Computed values

HSE06 run on ordered Hf0.5Ti0.5O2 (P-1, no. 2), interstitial Ti (remark: further charges may be stable) finished: ZPL (h⁺ capture at q = +3) = 3.00 eV, lattice relaxation energy for hole capture by the +3 charge state = 1.03 eV, mean energy of the phonons coupled to hole capture by a centre of charge +3 = 71 meV, HR factor S, lower limit (h⁺ capture, charge state +3) = 14.6, classical NMP hole-capture barrier (initial charge state +3) = 0.94 eV, emission peak energy for radiative hole capture in charge state +3 = 1.97 eV
r2SCAN run on β-barium metaphosphate(010) surface, outermost layer O, subsurface P and 2 O finished: energy of filled surface states above the top of the valence band = 0.93 eV, direction-averaged surface stress (tensile positive) = 0.5 N/m
HSE06 run on Bi2LaPd (C2/m, no. 12), neutral interstitial La, 32-site supercell finished: mean density of states in a window of roughly ±0.4 eV centred on E_F = 0.391 states/eV per atom
r2SCAN run on Ga2Ge5La4 (P2/m, no. 10) finished: worst-axis ρ_0λ = 44.2 ×10⁻¹⁶ Ω m²